DFT results

* intermetallic YbHgSn (P6$_3$mc), neutral Yb vacancy (VYb), μ_Yb at the Yb-rich limit: DFT (r2SCAN) energy of formation with atoms fixed at their unrelaxed positions 1.83 eV, Δμ$_{tot}$ 0.0 μB
* Sc3AlN (Pm-3m), neutral Sc vacancy, Sc-rich: DFT (r2SCAN) energy of formation with atoms fixed at their unrelaxed positions 2.98 eV, Δμ$_{tot}$ 0.0 μB
* SrAl$_2$O(BO$_3$)$_2$ (R$\bar{3}$c), neutral Sr vacancy (VSr), μ_Sr at the Sr-rich limit: DFT (r2SCAN) energy of formation with atoms fixed at their unrelaxed positions 12.13 eV, Δμ$_{tot}$ 2 μB
* tantalum niobium carbide Ta$_4$NbC$_4$ (I4/m), neutral Ta vacancy (VTa), μ_Ta at the Ta-rich limit: DFT (r2SCAN) energy of formation with atoms fixed at their unrelaxed positions 5.04 eV
* LuNb6Cl18 (R-3), neutral Nb vacancy, Nb-rich: r²SCAN+rVV10 energy of formation with atoms fixed at their unrelaxed positions 5.76 eV, Δμ$_{tot}$ -1 μB
* GeAs$_4$Se$_8$ (F$\bar{4}$3m), neutral Se vacancy (VSe), lattice site 16e, (x, y, z) = (0.12, 0.12, 0.12), at the Se-rich chemical potential: r²SCAN+rVV10 energy of formation with atoms fixed at their unrelaxed positions 1.72 eV, Δμ$_{tot}$ 0.0 μB
* intermetallic Ba$_2$AgGa$_3$Al$_4$ (P$\bar{4}$m2), neutral Ga vacancy (VGa), 1b site (0.5, 0.5, 0), under Ga-rich conditions: DFT (r2SCAN) (remark: ends as Al on Ga's site beside a vacancy of Al) energy of formation with atoms fixed at their unrelaxed positions 1.93 eV, Δμ$_{tot}$ 0.0 μB
* Nb$_6$Fe$_7$ mu phase, neutral Fe vacancy (VFe), Wyckoff position 3a at (0, 0, 0), Fe-rich limit: DFT (r2SCAN) energy of formation with atoms fixed at their unrelaxed positions 2.64 eV, Δμ$_{tot}$ 3.7 μB